First-principles data

DFT (r2SCAN) run on Fe2Rh (space group P-3m1) finished: volume of the unit cell = 38.91 Å³, number of formula units Z = 1, volume per atom = 12.97 Å³
r²SCAN+rVV10 run on CsLiWS4 (space group I-4) finished: volume of the unit cell = 392.0 Å³, number of atoms in the cell = 14, volume per atom = 28.00 Å³
r²SCAN+rVV10 run on K2Ag2HfTe4 (space group C222) finished: volume of the unit cell (Z = 2) = 593.6 Å³, volume per atom = 32.98 Å³
HSEsol run on Hf10ZnCd (space group I4/mmm) finished: volume of the unit cell = 511.5 Å³, number of formula units Z = 2
DFT (r2SCAN) run on TiNbCrMnNi (space group P4/mmm) finished: volume of the unit cell = 136.3 Å³, number of formula units Z = 2
B3LYP run on Cu2MgSiS4 (space group Pmn21) finished: volume of the unit cell (Z = 2) = 316.3 Å³, volume per atom = 19.77 Å³
SevenNet-0 (machine-learned potential) run on IrCu3N (space group Pm-3m) finished: volume of the unit cell = 59.16 Å³, number of atoms in the cell = 5
DFT (PBEsol) run on V3Mo2Cr4 (space group P-3m1) finished: volume of the unit cell (9 atoms) = 114.1 Å³
EAM (force field) run on MoCo3Ni4 (space group I4/mmm) finished: volume of the unit cell (16 atoms) = 183.7 Å³
DFT (r2SCAN) run on Sc6PtTe2 (space group P-62m) finished: volume of the unit cell = 200.0 Å³, number of formula units Z = 1
r²SCAN+D3(BJ) run on ZnSnSeTe (space group P-6m2) finished: volume of the unit cell (Z = 2) = 274.6 Å³
PBE+D3(BJ) run on K4Sb3 (space group Cmcm) finished: volume of the unit cell (28 atoms) = 1089 Å³
HISS run on NaIrS2 (space group P-3m1) finished: volume of the unit cell = 71.13 Å³, number of formula units Z = 1
r²SCAN+rVV10 run on TiTeSe (space group P-3m1) finished: volume of the unit cell (12 atoms) = 299.8 Å³
WC run on ZrCu2Ga (space group Fm-3m) finished: volume of the unit cell (Z = 4) = 232.7 Å³
r²SCAN+rVV10 run on Y3Se4 (space group Cmmm) finished: volume of the unit cell (14 atoms) = 372.5 Å³